- rhombohedral La4Zn2Mg (space group R-3m, no. 166): PBEsol cell volume per atom 28.0 Å^3/atom
- trigonal AlInN2 (space group P3m1, no. 156): HSE06@PBE calculated lowest direct bandgap 2.049 eV [experiment: Al0.5In0.5N (alloy, wurtzite, P63mc): optical gap 2.56 eV (film, sputtered on sapphire, degenerate n-type 10^20-10^21 cm-3, Burstein-Moss shifted)]
- orthorhombic Rb2HfSeS2 (space group Cmcm, no. 63): r²SCAN+rVV10 mean Bader basin volume V_Bader of Rb 29.0 Å³, mean Bader basin volume V_Bader of Hf 13.9 Å³, mean Bader basin volume V_Bader of Se 47.4 Å³, mean Bader basin volume V_Bader of S 32.8 Å³
- cubic FeIrCuGa (space group F-43m, no. 216): r2SCAN bare conduction-electron plasma energy E_p 5.30 eV, energy of the lowest-lying plasmon 15.59 eV, plasmonic quality factor −ε_1/ε_2 at 633 nm 0.06, solar absorptance of an opaque sample 44 %, light transmittance τ_v of a 10 nm layer 33 %, interband ε_2 averaged over 800–2500 nm 23
- Ca4AuIn (space group C2/c): r2SCAN plasma energy 2.53 eV, √⟨v_F²⟩ 3.34 ×10⁵ m/s, ρ_0λ product 28.0 ×10⁻¹⁶ Ω m², ħω_p,min 2.34 eV, ħω_p (max) 2.81 eV, figure of merit ρλ along the optimal transport axis 24.3 ×10⁻¹⁶ Ω m²
- hexagonal TlMo3Te3 (space group P63/m, no. 176): PBEsol density ρ 8.29 g cm⁻³
- Si2(CN2)N2 (space group Aea2), Si vacancy: r²SCAN with HSE06 band edges double donor level (2+/+) above E_v 1.20 eV, double donor level (2+/+) below E_c 4.57 eV, donor level (+/0) above E_v 1.96 eV, donor level (+/0) below E_c 3.81 eV, transition level (0/2-) above E_v 2.69 eV, transition level (0/2-) below E_c 3.08 eV
- monoclinic Cu2GeSe3 (copper germanium selenide) (space group Cc, no. 9), Sb atom occupying a Ge lattice site, growth conditions giving the lowest defect formation energy: r²SCAN with HSE06 band edges (remark: further charges may be stable) defect formation energy at mid-gap 1.37 eV
- rhombohedral GaF3 (gallium trifluoride) (space group R-3c, no. 167): r²SCAN+D4 calculated E_gap 6.29 eV [experiment: band gap 9.8 eV]
- orthorhombic Zn2TiO4 (zinc orthotitanate) (space group Imma, no. 74): r2SCAN (remark: has imaginary modes) minimum phonon frequency (negative if imaginary) -22 1/cm, upper limit of the phonon spectrum 732 1/cm, frequency of the uppermost LO branch as q → 0 732 1/cm
- orthorhombic Gd7LuO12 (space group I212121, no. 24): r2SCAN electron effective mass 0.64 mₑ
- triclinic C16H19N2Sb (space group P-1, no. 2): r²SCAN with spin–orbit coupling valence-band spin splitting 0.00 meV, spin-splitting parameter α of the valence band 0.00 eV Å, spin-orbit-induced spin splitting in the conduction band 0.00 meV, spin-splitting coefficient α for conduction electrons 0.00 eV Å
- cubic PdRh2S4 (space group Fd-3m, no. 227): r2SCAN bare conduction-electron plasma energy E_p 2.70 eV, energy of the lowest-lying plasmon 5.55 eV, solar absorptance of an opaque sample 55 %, light transmittance τ_v of a 10 nm layer 29 %, interband ε_2 averaged over 800–2500 nm 10
- Y2MnFeSi2 (space group P-4m2): r2SCAN (remark: metallic, and in good metals electrons carry most of the heat) ratio of bulk to shear moduli (K/G) 1.49, longitudinal wave speed c_L 5.68 km s⁻¹, transverse speed of sound 3.38 km s⁻¹, Debye sound velocity v_D 3.74 km s⁻¹, Debye characteristic temperature 420 K, minimum lattice thermal conductivity κ_min 0.98 W/(m·K)
- monoclinic Na2Nb3Cl9 (space group C2/m, no. 12): r²SCAN shifted to the HSE06 gap refractive index along the b axis at 589 nm 1.98, refractive index n for 589 nm light polarised at 41° to the c axis 1.98, refractive index at 589 nm in a direction 17° from the a axis 2.06
- trigonal Ti2Nb (space group P-3m1, no. 164): r²SCAN+rVV10 cell volume per atom 17.4 Å^3/atom
- Cr2FeB2 (space group P4/mbm): r2SCAN d ln M/d ln V 1.47, bulk modulus 281 GPa
- triclinic ScPSe2S2 (space group P-1, no. 2), 300 K: r²SCAN+rVV10 median mean free path of heat carriers 30 nm, median heat-carrier speed 2.0 km s⁻¹, median τ of heat-carrying phonons 12 ps
- tetragonal Gd2Ge2O7 (gadolinium pyrogermanate) (space group P41212, no. 92), 600 K: r2SCAN frequency at which the normalised accumulated lattice thermal conductivity reaches 50% 53 1/cm, frequency at which the normalised accumulated lattice thermal conductivity reaches 90% 115 1/cm
- tetragonal YPt2CuAl (space group I-4m2, no. 119): r2SCAN elastic stiffness C11 156 GPa, elastic stiffness C12 110 GPa, elastic stiffness C13 131 GPa, elastic stiffness C33 206 GPa, elastic stiffness C44 34.8 GPa, elastic stiffness C66 39.4 GPa
- monoclinic YCl3 (yttrium(III) chloride) (space group C2/m, no. 12), electron carriers: r²SCAN with spin–orbit coupling thermoelectric power (TEP) at 900 K with doping of 1e+18 per cubic centimetre -777 μV/K, thermoelectric power (TEP) at 900 K with doping of 1e+19 per cubic centimetre -579 μV/K, thermoelectric power (TEP) at 900 K with doping of 1e+20 per cubic centimetre -381 μV/K, thermoelectric power (TEP) at 900 K with doping of 1e+21 per cubic centimetre -188 μV/K
- tetragonal BaSrCu4V4O16 (space group I-42d, no. 122): r2SCAN shortest V–O distance 1.68 angstrom, shortest Cu–O distance 1.91 angstrom, shortest Sr–O distance 2.62 angstrom, shortest Ba–O distance 2.78 angstrom
- monoclinic RhPtBi4 (space group P21/c, no. 14): r²SCAN+rVV10 ε_2 at 3 eV excluding the intraband (Drude) term 16, ε_2 at 5 eV excluding the intraband (Drude) term 6.1
- orthorhombic SrCa3Pd (space group Amm2, no. 38): r2SCAN cell volume per atom 37.1 Å^3/atom